Calculated properties

We ran PBEsol on hexagonal TaCu2Al (P6_3/mmc) and found that its cell volume (8 atoms) is 111.6 Å³.
When orthorhombic Zr2Cr3Si (Cmcm) is calculated with r2SCAN, the cell volume (24 atoms) is 392.6 Å³ and the volume per atom is 16.36 Å³.
When rhombohedral Ti2Hf5C7 (R3m) is calculated with B3LYP, the cell volume (hexagonal axes) is 643.8 Å³ and the number of formula units Z is 3.
When tetragonal SrCaGe (P4/nmm) is calculated with r2SCAN, the cell volume (Z = 2) is 189.6 Å³.
We ran optB88-vdW on SrAs (Immm) and found that its cell volume (8 atoms) is 263.8 Å³.
When monoclinic TaW2Al8 (C2/m) is calculated with r2SCAN, the cell volume is 333.7 Å³ and the number of formula units Z is 2.
We ran LDA on monoclinic Si4GeSn3 (P2) and found that its cell volume is 194.8 Å³, its number of formula units Z is 1 and its volume per atom is 24.36 Å³.
When tetragonal YZnSi (I4_1md) is calculated with r2SCAN+D3(BJ)-ATM+SOC, the cell volume is 232.5 Å³ and the number of atoms in the cell is 12.
We ran r2SCAN on cubic CaTiO3 and found that its cell volume (Z = 1) is 57.52 Å³ and its volume per atom is 11.50 Å³.
When demicheleite-(I) (BiSI) (Pnma) is calculated with SevenNet-l3i5+D3(BJ) (machine-learned potential), the cell volume (Z = 4) is 356.7 Å³ and the volume per atom is 29.73 Å³.
When TiSi2-type TiGe2 is calculated with SCAN, the cell volume is 375.1 Å³, the number of formula units Z is 8 and the volume per atom is 15.63 Å³.
We ran r2SCAN on orthorhombic Zr2AlSiGe (Imm2) and found that its cell volume (Z = 2) is 176.6 Å³ and its volume per atom is 17.66 Å³.